DFT results

We ran r²SCAN+U+rVV10 on RbPbCrCl6 (P312) and found that its energy above hull is 75 meV/atom, its density is 3.31 g/cm³ and its formation energy with spin-orbit coupling is -1.522 eV/atom.
When V2Rh9Al (P4/mmm) is calculated with r2SCAN, the width of hyperbolic range is 0.00 eV and the mean interband ε2 from 800 to 2500 nm is 69.
When LaY2Pt4 (Immm) is calculated with r2SCAN, the interband ε2 (3 eV) is 18 and the interband ε2 (5 eV) is 7.4.
When MgFeP4O12 (C2/c) (at 300 K) is calculated with r²SCAN+U, the isochoric heat capacity is 2.18 MJ/(m³ K).